First-principles data

Formula	Symmetry	Case	Functional	Remark	Result
In$_2$Al$_4$As$_5$Bi	P3m1, trigonal	-	SOGGA	-	volume 25.8 Å³ per atom
Yb(CH$_3$ON)$_2$(HCO$_2$)$_3$	C2, monoclinic	-	DFT-r2SCAN	-	energy separation between the spin-up and spin-down valence band maxima 0.08 eV; E$_{CBM}$(opposite spin) − E$_{CBM}$ 4.13 eV
Pb$_2$GeS$_2$Se	I4/mmm, tetragonal	-	DFT-r2SCAN	-	enthalpy of formation -0.47 eV atom⁻¹
ZnSn$_{0.75}$Ge$_{0.25}$As$_2$	I$\bar{4}$2d, tetragonal	random mixed crystal	r2SCAN+rVV10	-	E$_{mix}$ 5.1 meV atom⁻¹; solid-solution interaction parameter W 0.109 eV per shared site; mass per unit volume 5.51 g/cm3; excess volume relative to Vegard's law 0.1 %
SnCa$_3$H$_2$	Cmcm, orthorhombic	600 K	DFT-r2SCAN	-	frequency at which the normalised accumulated lattice thermal conductivity for 100 nm crystallites reaches 50% 59 cm⁻¹; frequency at which the normalised accumulated lattice thermal conductivity for 100 nm crystallites reaches 90% 217 cm⁻¹
Ge2C3	R3m	-	PET-MAD-S 1.6 (machine-learned potential)	-	enthalpy of formation 0.69 eV atom⁻¹
Pd$_8$Sb$_3$	R$\bar{3}$c, rhombohedral	-	DFT-r2SCAN	-	density of states at the Fermi level 0.35 per eV per atom
SrPbSSe	R3m	-	DFT-PBEsol	without LO-TO splitting	ω$_{max}$(Γ) 203 cm⁻¹